{"compound": "tetragonal SrAlSn3", "space_group": "I4mm", "method": "PET-OMAD-S (machine-learned potential)", "remark": "doubtful: this method may have relaxed the cell to another structure than the given one", "formation energy [eV/atom]": -0.29}
{"compound": "Zr2Pt2AlBi", "space_group": "I-42d", "method": "r2SCAN", "electron Frohlich coupling": 0.257, "electron polaron binding [meV]": 6.2, "electron polaron mass [m_e]": 0.81, "hole Frohlich coupling": 0.422, "hole polaron binding [meV]": 10}
{"compound": "orthorhombic LaCu2Al3", "space_group": "Cmcm", "method": "r2SCAN", "reflectance (450 nm) [%]": 57, "reflectance (550 nm) [%]": 56, "reflectance (633 nm) [%]": 59, "reflectance (650 nm) [%]": 59}
{"compound": "monoclinic FeZr2S4", "space_group": "Cm", "system": "at 600 K", "method": "r2SCAN", "cubic forces at classical thermal displacements percent of harmonic": 25, "four phonon percent of heat carrying phonons scattering": 7, "tunnelling percent of conductivity": 2}
{"compound": "orthorhombic Ti3Pd2Al3", "space_group": "Immm", "method": "r2SCAN", "field gradient Vzz (Pd) [×10²¹ V/m²]": -1.73, "field gradient's asymmetry (Pd)": 0.44, "quadrupole coupling size (Pd) [MHz]": 27.7, "highest NQR line (Pd) [MHz]": 8.02}
{"compound": "hexagonal Ti4MgSiC2", "space_group": "P-6m2", "method": "MS1", "volume [Å³/atom]": 14.2}
{"compound": "orthorhombic Cs2CdSn3Se8", "space_group": "P2_12_12_1", "system": "tin on the cadmium site, in the growth that favours it most", "method": "r2SCAN+rVV10 with HSE06 band edges", "formation energy with Fermi level at valence band top (charge +2) [eV]": -1.96, "formation energy with Fermi level at valence band top (charge 0) [eV]": 0.56}
{"compound": "monoclinic Ac5U2S12", "space_group": "C2/m", "method": "r2SCAN+rVV10", "mean Bader charge (Ac) [e]": 2.12, "mean Bader charge (U) [e]": 2.15, "mean Bader charge (S) [e]": -1.24}
{"compound": "rhombohedral Rb3Ag3As2", "space_group": "R-3m", "method": "OFR2", "volume [Å³/atom]": 29.1}
{"compound": "monoclinic C12H8CuN10", "space_group": "P2_1/c", "method": "r2SCAN+rVV10", "magnetisation [T]": 0.034}
{"compound": "junction between SrxPb1−xZrO3 (x = 0.5) and CaZrO3, coherently strained to (001)-oriented PbSnO3", "method": "a dielectric-dependent hybrid with spin–orbit coupling", "remark": "this method failed a lab check: barrier for electrons", "electron barrier from the first layer into the second [eV]": 0.605}
{"compound": "monoclinic ordered Ge0.25Sn0.5Si0.25", "space_group": "Cm", "method": "SOGGA", "formation energy [eV/atom]": 0.18}
{"compound": "LaNi2Pt", "space_group": "R-3m", "method": "r2SCAN", "site moments (Ni) [μB]": 0.27}
{"compound": "β-silicon nitride", "space_group": "P6_3/m", "system": "silicon-site titanium paired with silicon-site germanium", "method": "HSE06", "remark": "Ge_Si–Ti_Si(-3) has rearranged away from the named sites; some electrons of Ge_Si–Ti_Si(-3) may be the host's own; shallow levels aren't counted", "lowest stable charge [e]": -3}
{"compound": "K2LiAlH6", "space_group": "R-3m", "method": "r2SCAN", "electron density of states mass [m_e]": 0.46, "effective density of conduction states at 300 K [per cm³]": 7.8e+18, "distance to the next conduction band [eV]": 0.96, "hole mass [m_e]": 0.81, "hole density of states mass [m_e]": 1.9, "effective density of valence states at 300 K [per cm³]": 6.6e+19}
{"compound": "tetragonal Ag2MgSiTe4", "space_group": "I-4", "system": "temperature: 600, carriers: electrons, doping: 19", "method": "r2SCAN", "electronic permittivity, as AMSET was given it": 7.9, "static permittivity, as AMSET was given it": 9.8, "polar phonon's effective energy [meV]": 23, "longitudinal modulus, as AMSET was given it [GPa]": 62}
{"compound": "trigonal Ta3TiC2Pb2", "space_group": "P3m1", "method": "optB86b-vdW", "remark": "doubtful: it includes the strain energy of another functional's geometry", "formation energy [eV/atom]": -0.34}
{"compound": "orthorhombic Sr4MgSi2N6", "space_group": "Fddd", "method": "r2SCAN", "hole mass (along a) [m_e]": 0.66, "hole mass (along c) [m_e]": 8.1, "hole mass (along b) [m_e]": 23}
{"compound": "CeO2(110) (Fm-3m) with a SrTiO3(110) (Pm-3m) overlayer", "method": "r2SCAN+rVV10", "work of separation [J/m²]": 1.27, "shortest distance across [Å]": 2.28, "interface dipole [eV]": 1.38}
{"compound": "PdAu3H", "space_group": "P4/nmm", "system": "start: r²SCAN", "method": "G0W0 from r2SCAN", "lifetime of electrons at 2 eV by G0W0 [fs]": 14.2, "inelastic mean free path of electrons at 2 eV by G0W0 [nm]": 16.9, "lifetime of holes at 2 eV by G0W0 [fs]": 14.9, "inelastic mean free path of holes at 2 eV by G0W0 [nm]": 4.0, "inelastic mean free path of electrons at 5 eV by G0W0 [nm]": 2.8}
{"compound": "cubic Ti4N", "space_group": "Pm-3m", "method": "r2SCAN", "unscreened plasma energy of free electrons [eV]": 2.81, "lowest plasmon [eV]": 13.56, "sunlight absorbed by an opaque piece [%]": 45, "daylight through a 10 nm film [%]": 27, "mean interband ε2 from 800 to 2500 nm": 37}
{"compound": "Te65Sb18Ge17 glass", "method": "r2SCAN with HSE06's shift", "remark": "a learned potential made the glass; this method failed a lab check: Tauc gap, between like materials", "computed Tauc gap [eV]": 0.438}
{"compound": "hexagonal Y8CoIn3", "space_group": "P6_3mc", "system": "copper dissolved at low concentration", "method": "r2SCAN", "remark": "it replaces Co", "heat of solution at saturation [eV]": 0.05, "change of volume [Å³ per solute atom]": 5.0}
{"compound": "defect chalcopyrite mercury thiogallate", "method": "r2SCAN", "energy above hull [meV/atom]": 0.0, "cohesive energy [eV/atom]": 3.24, "density [g/cm³]": 4.85, "formation energy with spin-orbit coupling [eV/atom]": -0.681, "observed": "density = 5 g/cm³ (defect chalcopyrite)"}
{"compound": "hexagonal TaRu3Co2", "space_group": "P-6m2", "method": "PBEsol+SOC", "density of states within about 0.2 eV of the Fermi level [states/eV per atom]": 1.200, "largest spin moment on one atom [μB]": 1.105, "largest orbital moment on one atom, in size [μB]": 0.066}
{"compound": "orthorhombic CrPd6Au5", "space_group": "Immm", "method": "r2SCAN", "formation energy [eV/atom]": -0.13}
{"compound": "hexagonal Ga2S3", "space_group": "P61", "system": "Zn on Ga's site, site 6a at 0.01 0.33 0", "method": "HSE06", "remark": "further charges may be stable", "transition level above valence band (0/-1) [eV]": 0.53, "transition level below conduction band (0/-1) [eV]": 2.39}
{"compound": "orthorhombic Cd(VO)2(PO4)2", "space_group": "Fdd2", "method": "r2SCAN+U", "bulk over shear modulus": 1.81, "longitudinal sound speed [km/s]": 7.19, "transverse sound speed [km/s]": 4.05, "mean sound speed [km/s]": 4.51, "Debye temperature [K]": 605, "minimum lattice thermal conductivity [W/(m K)]": 1.7}
{"compound": "monoclinic BaGeS3", "space_group": "C2/m", "method": "r2SCAN with spin–orbit coupling", "valence spin splitting [meV]": 0.00, "valence spin splitting coefficient α [eV Å]": 0.00, "conduction spin splitting [meV]": 0.00, "conduction spin splitting coefficient α [eV Å]": 0.00}
{"compound": "triclinic CsW2(NO2)F14(01-1) surface", "space_group": "P-1", "method": "r2SCAN+rVV10", "surface energy [J/m2]": 0.19}
{"compound": "tetragonal LaMgNiGe2", "space_group": "P4/nmm", "method": "r2SCAN", "states at the Fermi level [per eV per atom]": 0.34}
{"compound": "hexagonal La2Fe2I", "space_group": "P6_3/mmc", "method": "r2SCAN+rVV10", "formation energy [eV/atom]": -0.45}